Ti3PtZn2 (space group P4mm) by LDA -> computed band gap 0.00 eV
cubic Cr4Al13Ge4 (chromium aluminum germanide) (space group F-43m, No. 216) by r²SCAN -> computed band gap 0.00 eV